DFT results

monoclinic K3Y2ScO6 (C2/m) by DFT (r2SCAN) -> distance to the next valence band 0.00 eV
monoclinic Sr2ZnBiN (P21/m) by r²SCAN+rVV10 -> distance to the next valence band 0.57 eV
trigonal BaCaCr2O8 (P-3m1) by DFT (r2SCAN) -> distance to the next valence band 0.05 eV
KIn4Br5 (I4/m) by r²SCAN+rVV10 -> distance to the next valence band 0.34 eV
monoclinic C12H18N4O6 (P21/c) by r²SCAN+rVV10 -> distance to the next valence band 0.00 eV
orthorhombic SmTbS3 (Pnma) by DFT (r2SCAN) -> distance to the next valence band 0.00 eV
AgAlSe2 (P-4m2) by r²SCAN+rVV10 -> distance to the next valence band 0.00 eV
tetragonal Cu2CrSe4 (I-42m) by r²SCAN+rVV10 -> distance to the next valence band 0.06 eV
wurtzite-stannite Cu2HgSiSe4 by DFT (r2SCAN) -> distance to the next valence band 0.01 eV
monoclinic AgZnF5 (C2/c) by DFT (r2SCAN) -> distance to the next valence band 0.65 eV
orthorhombic Ca2CdAsP (Cmc21) by r²SCAN+rVV10 -> distance to the next valence band 0.07 eV
LiLuSe2 (R-3m) by DFT (r2SCAN) -> distance to the next valence band 0.00 eV
monoclinic Ag2Zn(CO3)2 (C2/m) by DFT (r2SCAN) -> distance to the next valence band 0.03 eV
SiS2 (I212121) by DFT (r2SCAN) -> distance to the next valence band 0.05 eV
hexagonal NaAsO3NH3 (P63) by DFT (r2SCAN) -> distance to the next valence band 0.00 eV
InGa7Sb8 (F-43m) by r²SCAN+rVV10 -> distance to the next valence band 0.00 eV
SrZrF6 (Fm-3m) by DFT (r2SCAN) -> distance to the next valence band 0.00 eV
trigonal CaYIO6 (P-31c) by DFT (r2SCAN) -> distance to the next valence band 0.00 eV
triclinic Ag2Sb2S5 (P-1) by DFT (r2SCAN) -> distance to the next valence band 0.89 eV
C14H17N5 (P-1) by r²SCAN+rVV10 -> distance to the next valence band 0.02 eV
Cs2VTe2S (C2/m) by r²SCAN+rVV10 -> distance to the next valence band 0.40 eV
monoclinic Ag4CdGe2S7 (Cc) by DFT (r2SCAN) -> distance to the next valence band 0.03 eV
Tl3BiSc2S6 (C2/m) by DFT (r2SCAN) -> distance to the next valence band 0.88 eV
Sb3O4F (P2/c) by DFT (r2SCAN) -> distance to the next valence band 0.61 eV
tetragonal RbNa2SbO4 (I-42m) by DFT (r2SCAN) -> distance to the next valence band 0.00 eV
Ba4NpN5 (I4) by DFT (r2SCAN) -> distance to the next valence band 0.42 eV
hexagonal Ba4OBr6 (P63mc) by r²SCAN+rVV10 -> distance to the next valence band 0.00 eV
triclinic C12H8O4N2 (P-1) by r²SCAN+rVV10 -> distance to the next valence band 0.11 eV
triclinic C16H13ClFN3O2S (P-1) by r²SCAN+rVV10 -> distance to the next valence band 0.31 eV
tetragonal TmBi2O4Br (P4/mmm) by DFT (r2SCAN) -> distance to the next valence band 0.73 eV
monoclinic C5H5CuIN3O (C2/c) by r²SCAN+rVV10 -> distance to the next valence band 0.00 eV
Sb2Se3 (Fdd2) by r²SCAN+rVV10 -> distance to the next valence band 0.28 eV